{"formula": "SrNiIO6", "sg": "C2, No. 5", "xc": "r2SCAN", "unit cell volume [Å³]": 241.6, "number of atoms in the cell": 18, "volume per atom [Å³]": 13.42}
{"formula": "Li2MgIr", "sg": "F-43m, No. 216", "xc": "PBE", "cell volume [Å³]": 239.2, "number of formula units Z": 4}
{"formula": "chalcopyrite ZnSiN2", "xc": "r2SCAN", "conventional cell volume (Z = 4) [Å³]": 163.9}
{"formula": "In2Ni3Sn2", "sg": "C2/m, No. 12", "xc": "PET-OMat-S (machine-learned potential)", "remark": "doubtful: it relaxed to a cell whose proportions differ from the given one's by over 8%", "conventional cell volume (14 atoms) [Å³]": 259.5, "volume per atom [Å³]": 18.54}
{"formula": "Ba4Ag3Ge20", "sg": "Pm-3n", "xc": "BLYP", "unit cell volume [Å³]": 1435, "number of atoms in the cell": 54}
{"formula": "Rb3TlNa2Li2Te4", "sg": "Fmm2, No. 42", "xc": "PBEsol", "volume of the unit cell [Å³]": 1583, "number of formula units Z": 4}
{"formula": "Sr3Al2O6", "sg": "R-3, No. 148", "xc": "HSE06", "cell volume V (hexagonal axes) [Å³]": 1520, "number of atoms in the cell": 99}
{"formula": "NdOCl", "sg": "P4/nmm", "xc": "PBE0", "cell volume V (Z = 2) [Å³]": 111.6}
{"formula": "Y2PN", "sg": "P4/mmm, No. 123", "xc": "PBE", "cell volume V (4 atoms) [Å³]": 76.01}
{"formula": "CoI2", "sg": "P-3m1", "xc": "rev-vdW-DF2", "cell volume (3 atoms) [Å³]": 80.08}
{"formula": "W2Mo", "sg": "P-3m1, No. 164", "xc": "r2SCAN", "cell volume V [Å³]": 47.47, "number of atoms in the cell": 3}
{"formula": "Ir2NiSi", "sg": "I4/mcm, No. 140", "xc": "r2SCAN", "volume of the conventional unit cell (Z = 4) [Å³]": 206.9}
{"formula": "K2MgSn", "sg": "Cmcm", "xc": "r2SCAN", "unit-cell volume (16 atoms) [Å³]": 626.2}
{"formula": "GaAl3O6", "sg": "Cm, No. 8", "xc": "PBEsol", "volume of the conventional unit cell (20 atoms) [Å³]": 193.3}
{"formula": "LuNbO4", "sg": "P2/c, No. 13", "xc": "PBEsol", "cell volume V [Å³]": 139.6, "number of atoms in the cell": 12}
{"formula": "MnVWTe6", "sg": "P3m1, No. 156", "xc": "r2SCAN", "unit cell volume (9 atoms) [Å³]": 250.1}
{"formula": "NaBaZrTaO6", "sg": "P4/nmm, No. 129", "xc": "r2SCAN", "cell volume V (20 atoms) [Å³]": 273.2, "volume per atom [Å³]": 13.66}
{"formula": "LiErV", "sg": "P6_3mc, No. 186", "xc": "PBE", "unit cell volume [Å³]": 506.6, "number of atoms in the cell": 24, "volume per atom [Å³]": 21.11}
{"formula": "Cr2O5", "sg": "C2/c, No. 15", "xc": "r2SCAN", "volume of the unit cell [Å³]": 348.3, "number of formula units Z": 4, "volume per atom [Å³]": 12.44}
{"formula": "NaSiBO4", "sg": "Pca2_1, No. 29", "xc": "r2SCAN", "cell volume [Å³]": 595.8, "number of formula units Z": 8}
{"formula": "rock-salt CoO", "sg": "Fm-3m, No. 225", "xc": "r2SCAN", "unit cell volume [Å³]": 75.68, "number of formula units Z": 4}
{"formula": "montroydite (HgO)", "xc": "r²SCAN+D3(BJ)", "unit cell volume [Å³]": 129.8, "number of atoms in the cell": 8}
{"formula": "NdTe2", "sg": "P4/nmm, No. 129", "xc": "HSEsol", "unit cell volume [Å³]": 177.8, "number of formula units Z": 2, "volume per atom [Å³]": 29.64}
{"formula": "Ti2VCN2", "sg": "I4/mmm, No. 139", "xc": "LDA", "conventional cell volume [Å³]": 107.4, "number of atoms in the cell": 12}
{"formula": "Sr2ZrO4", "sg": "Pbam, No. 55", "xc": "MACE-MPA-0 (machine-learned potential)", "volume of the unit cell (14 atoms) [Å³]": 215.7}
{"formula": "Ga2AlSb3", "sg": "I-4m2, No. 119", "xc": "PBEsol", "volume of the unit cell (12 atoms) [Å³]": 346.1, "volume per atom [Å³]": 28.84}
{"formula": "CsRbCu2Hf2N4", "sg": "I-42m", "xc": "optB88-vdW", "volume of the conventional unit cell [Å³]": 382.6, "number of atoms in the cell": 20, "volume per atom [Å³]": 19.13}
{"formula": "ScSbSeTe2", "sg": "Cm", "xc": "PET-MAD-S 1.6+D3(BJ) (machine-learned potential)", "unit cell volume (20 atoms) [Å³]": 577.2}
{"formula": "Ba2PtSiO6", "sg": "C2/c", "xc": "r2SCAN", "volume of the conventional unit cell [Å³]": 598.8, "number of atoms in the cell": 40}
{"formula": "Ca2Pd2Bi", "sg": "P4/mbm, No. 127", "xc": "PBEsol", "conventional cell volume [Å³]": 223.4, "number of atoms in the cell": 10, "volume per atom [Å³]": 22.34}
{"formula": "TiNb2SiGe5", "sg": "C2", "xc": "r²SCAN+SOC", "cell volume V (Z = 2) [Å³]": 283.4}
{"formula": "Sn2Hg4Se5Te", "sg": "P3m1, No. 156", "xc": "PBEsol", "unit-cell volume [Å³]": 362.7, "number of atoms in the cell": 12}